Computed values

compound, symmetry, case, theory, result
Cl4 Er1 K1, C2/c, -, r2SCAN+rVV10, electron band mass 3.20 m_e
N2 Nb1 O2 Ta1, C2/m, -, DFT (r2SCAN), elastic constant C11 335 GPa; elastic constant C12 164 GPa; elastic constant C13 145 GPa; elastic constant C22 399 GPa; elastic constant C23 108 GPa; elastic constant C33 422 GPa
Ba1 Mg1 O7 P2, P21/c, negative charge carriers (e⁻), HSE06+SOC, Seebeck coefficient S at T = 600 K and doping concentration 1e+18 cm⁻³ -496 μV K⁻¹; Seebeck coefficient S at T = 600 K and doping concentration 1e+19 cm⁻³ -301 μV K⁻¹; Seebeck coefficient S at T = 600 K and doping concentration 1e+20 cm⁻³ -127 μV K⁻¹
C6H4ClIO, P21/c, -, r2SCAN+rVV10, average Bader volume of C 10.6 Å3; average Bader volume of H 5.3 Å3; average Bader volume of O 15.3 Å3; average Bader volume of I 43.8 Å3; average Bader volume of Cl 31.0 Å3
SiSn, C2, "(100) surface, 13.2 Å film, hydrogen-capped", hybrid DFT (HSE06), theoretical band gap 1.6 eV
"F-43m GaP(100) on F-43m ZnS(100), fit 2", -, -, r2SCAN+rVV10, work of separation per unit area 3.03 J/m2; minimum atom–atom distance between film and substrate 2.30 Å; interface dipole Δ -0.661 eV
Br6 Hg1 K1 La1, P-31c, -, r2SCAN+rVV10, average Bader volume of K 22.2 Å3; average Bader volume of La 21.8 Å3; average Bader volume of Hg 21.1 Å3; average Bader volume of Br 42.2 Å3
Pm-3n Mo3Ga (111)/P-3m1 BaMg2As2 (0001) interface, -, -, r2SCAN+rVV10, minimum atom–atom distance between film and substrate 2.57 Å; interface dipole Δ 0.890 eV
C16H28CuN4O14, P-1, -, r2SCAN+rVV10, hole effective mass at 3° from the b axis 3.1 m_e
Ba4Nb3O10, I4/mmm, -, DFT (r2SCAN), Nb–O nearest-neighbor distance 2.03 Å; Ba–O nearest-neighbor distance 2.69 Å
Br1 Ca4 Cl1 H6, C2/m, -, hybrid DFT (HSE06), theoretical band gap 2.6 eV
In1 Na1 Se2, R-3m, -, r2SCAN shifted to the HSE06 gap, ordinary-ray index of refraction at a wavelength of 589 nm 2.88; nc(589 nm) 2.68